Compound & Theory & Remark & Result \\
\hline
1L BiOBr/ZrC (100) & r2SCAN+rVV10 with HSE06 band edges & this method failed a lab check: a barrier's change between two contacts, against spectra & p-type SBH 3.56 eV \\
crystalline Zr$_3$HfN$_4$ on a-HfO$_2$ & r2SCAN with HSE06 band edges & a learned potential made the glass; doubtful & p-type SBH 4.506 eV \\
crystalline Zr on amorphous HfO2 with 7 O/nm² between them & r2SCAN with HSE06 band edges & a learned potential made the glass; doubtful & p-type SBH 4.308 eV \\
crystalline Zr3MoN4 on amorphous HfO2 & r2SCAN with HSE06 band edges & a learned potential made the glass; doubtful & p-type SBH 4.388 eV \\
Zn$_3$Mo on a-HfO$_2$ & r2SCAN with HSE06 band edges & a learned potential made the glass; doubtful & p-type SBH 4.081 eV \\
crystalline W3HfN4 on amorphous ZrO2 & r2SCAN with HSE06 band edges & a learned potential made the glass; doubtful & p-type SBH 3.653 eV \\
Al$_3$Co on a-ZrO$_2$ & r2SCAN with HSE06 band edges & a learned potential made the glass; doubtful & p-type SBH 4.264 eV \\
amorphous Zn0.8Ga0.2O1.1 on GaN & r2SCAN with hybrid band edges & a learned potential made the glass & VBO (barrier for holes from the semiconductor into the insulator) 0.626 eV \\
crystalline Mo$_3$HfN$_4$ on a-ZrO$_2$, with 7 interfacial O atoms per nm² & r2SCAN with HSE06 band edges & a learned potential made the glass; doubtful & p-type SBH 4.076 eV \\
RuSn on a-SiO$_2$ & r2SCAN with HSE06 band edges & a learned potential made the glass; doubtful & p-type SBH 4.87 eV \\
a-Ti$_{0.6}$Tb$_{0.4}$O$_{1.8}$/4H-SiC interface & r2SCAN with hybrid band edges & a learned potential made the glass; 4f levels left out & VBO (barrier for holes from the semiconductor into the insulator) 2.172 eV \\
CoZr on a-SiO$_2$ & r2SCAN with HSE06 band edges & a learned potential made the glass; doubtful & p-type SBH 5.808 eV \\